## wurtzite indium(III) phosphide
HSE06 results
conventional cell volume: 102.7 Å³
number of atoms in the cell: 4

## Ga₃InSe₈Tl₄ (P3m1)
HSE06+D3 results
conventional cell volume: 457.4 Å³
number of formula units Z: 1

## CuMg₄Si (I422)
PBEsol results
conventional cell volume (Z = 2): 219.0 Å³

## CaZn₂ (Imma)
r2SCAN+rVV10 results
conventional cell volume (Z = 4): 243.5 Å³